Computed values

AlB2-type GdSi₂ was studied in r²SCAN, where its energy above the convex hull equals 46 meV per atom, its E_coh per atom equals 5.03 eV per atom, its DOS at E_F equals 0.34 per eV per atom, its Sommerfeld parameter γ from the bare DOS at E_F equals 2.37 mJ/(mol K²) and its ρ_calc equals 6.12 g/cm3. As measured, GdSi2 (phase not stated) has a density of 6.429 g/cm³ (X-ray). Within r²SCAN+rVV10, BaAg₂BiAs in #129 is found to have an energy above the convex hull of 20 meV per atom, an E_coh per atom of 3.38 eV per atom, a DOS at E_F of 0.25 per eV per atom, a Sommerfeld parameter γ from the bare DOS at E_F of 3.00 mJ/(mol K²), a ρ_calc of 8.21 g/cm3 and a spin-orbit-corrected formation energy per atom of -0.538 eV per atom. La₂Ni₆B in #166 was studied in r²SCAN, where its energy above the convex hull equals 172 meV per atom, its E_coh per atom equals 4.85 eV per atom, its DOS at E_F equals 0.31 per eV per atom, its Sommerfeld parameter γ from the bare DOS at E_F equals 6.57 mJ/(mol K²) and its ρ_calc equals 8.37 g/cm3. Within r²SCAN, V4WPt5 in P4/mmm is found to have an energy above the convex hull of 47 meV per atom, an E_coh per atom of 6.05 eV per atom, a DOS at E_F of 0.76 per eV per atom, a Sommerfeld parameter γ from the bare DOS at E_F of 17.9 mJ/(mol K²), a ρ_calc of 15.61 g/cm3 and a spin-orbit-corrected formation energy per atom of -0.541 eV per atom. Within r²SCAN, Y₅Fe in #12 is found to have an energy above the convex hull of 123 meV per atom, an E_coh per atom of 4.09 eV per atom, a DOS at E_F of 0.78 per eV per atom, a Sommerfeld parameter γ from the bare DOS at E_F of 10.98 mJ/(mol K²) and a ρ_calc of 4.72 g/cm3. Ca7Ge6 in Pnma was studied in r²SCAN, where its energy above the convex hull equals 14 meV per atom, its E_coh per atom equals 3.65 eV per atom, its DOS at E_F equals 0.42 per eV per atom, its Sommerfeld parameter γ from the bare DOS at E_F equals 13.0 mJ/(mol K²) and its ρ_calc equals 3.57 g/cm3. Within r²SCAN, La6FeCu2 in P21/c is found to have an energy above the convex hull of 127 meV per atom, an E_coh per atom of 3.95 eV per atom, a DOS at E_F of 1.03 per eV per atom, a Sommerfeld parameter γ from the bare DOS at E_F of 21.96 mJ/(mol K²) and a ρ_calc of 6.28 g/cm3. Within r²SCAN, Pd₅AuAl₃ in #193 is found to have an energy above the convex hull of 63 meV per atom, an E_coh per atom of 4.56 eV per atom, a DOS at E_F of 0.32 per eV per atom, a Sommerfeld parameter γ from the bare DOS at E_F of 6.75 mJ/(mol K²), a ρ_calc of 10.11 g/cm3 and a spin-orbit-corrected formation energy per atom of -0.709 eV per atom. Within r²SCAN, Y₂Ag₂Al₃ in #63 is found to have an energy above the convex hull of 90 meV per atom, an E_coh per atom of 3.92 eV per atom, a DOS at E_F of 0.61 per eV per atom, a Sommerfeld parameter γ from the bare DOS at E_F of 10.15 mJ/(mol K²) and a ρ_calc of 5.30 g/cm3. BaMg₉Al₂ in #141 was studied in r²SCAN, where its energy above the convex hull equals 4 meV per atom, its E_coh per atom equals 2.13 eV per atom, its DOS at E_F equals 0.46 per eV per atom, its Sommerfeld parameter γ from the bare DOS at E_F equals 12.8 mJ/(mol K²) and its ρ_calc equals 2.33 g/cm3. Within r²SCAN+rVV10, Ca₃LaTe₄ in #139 is found to have an energy above the convex hull of 36 meV per atom, an E_coh per atom of 4.48 eV per atom, a DOS at E_F of 0.29 per eV per atom, a Sommerfeld parameter γ from the bare DOS at E_F of 5.44 mJ/(mol K²), a ρ_calc of 4.94 g/cm3 and a spin-orbit-corrected formation energy per atom of -1.861 eV per atom. Within r²SCAN, YAg₂Zn₄ in #139 is found to have an energy above the convex hull of 46 meV per atom, an E_coh per atom of 2.48 eV per atom, a DOS at E_F of 0.29 per eV per atom, a Sommerfeld parameter γ from the bare DOS at E_F of 4.83 mJ/(mol K²) and a ρ_calc of 7.86 g/cm3. Within r²SCAN, NbMnRh₁₄ in #123 is found to have an energy above the convex hull of 34 meV per atom, an E_coh per atom of 5.54 eV per atom, a DOS at E_F of 1.22 per eV per atom, a Sommerfeld parameter γ from the bare DOS at E_F of 45.9 mJ/(mol K²) and a ρ_calc of 11.82 g/cm3. LaZrTiIr2 in I-4m2 was studied in r²SCAN, where its energy above the convex hull equals 23 meV per atom, its E_coh per atom equals 6.55 eV per atom, its DOS at E_F equals 0.80 per eV per atom, its Sommerfeld parameter γ from the bare DOS at E_F equals 9.40 mJ/(mol K²), its ρ_calc equals 10.25 g/cm3 and its spin-orbit-corrected formation energy per atom equals -0.839 eV per atom. Within r²SCAN, Mg₂Ga₆Ge in #71 is found to have an energy above the convex hull of 161 meV per atom, an E_coh per atom of 2.66 eV per atom, a DOS at E_F of 0.33 per eV per atom, a Sommerfeld parameter γ from the bare DOS at E_F of 6.93 mJ/(mol K²) and a ρ_calc of 5.44 g/cm3. PdCuAs6 in C2/m was studied in r²SCAN, where its energy above the convex hull equals 49 meV per atom, its E_coh per atom equals 3.24 eV per atom, its DOS at E_F equals 0.45 per eV per atom, its Sommerfeld parameter γ from the bare DOS at E_F equals 8.56 mJ/(mol K²) and its ρ_calc equals 6.39 g/cm3.